Calculated properties

Compound & Space group & Case & Functional & Result \\
\hline
Cr0.5Ti0.5B2 & P6/mmm & random alloy & DFT-r2SCAN & mixing energy 27.4 meV/atom; interaction parameter 0.329 eV per shared site; density 4.85 g/cm³; volume above Vegard's law 0.0 % \\
Pt$_{3}$In$_{0.5}$Mn$_{0.5}$ & Pm-3m & configurationally random alloy & DFT-r2SCAN & mixing energy 10.2 meV/atom; interaction parameter 0.163 eV per shared site; net spin moment 0.59 μB/atom; density 17.86 g/cm³; volume above Vegard's law 0.2 % \\
Ni0.667Ca0.333Nb2O6 & Pbcn & random alloy & r2SCAN+U & mixing energy 14.6 meV/atom; interaction parameter 0.589 eV per shared site; net spin moment 0.15 μB/atom; density 5.27 g/cm³; volume above Vegard's law 0.5 % \\
FeAl0.233Si0.767 & Pm-3m & random alloy & DFT-r2SCAN & mixing energy -41.9 meV/atom; interaction parameter -0.468 eV per shared site; net spin moment 0.00 μB/atom; density 6.70 g/cm³; volume above Vegard's law -3.0 % \\
Mg$_{2.625}$Sn$_{0.375}$N$_{2}$ & Ia-3 & configurationally random alloy & DFT-r2SCAN & mixing energy 66.8 meV/atom; interaction parameter 1.018 eV per shared site; density 3.48 g/cm³; volume above Vegard's law 0.3 % \\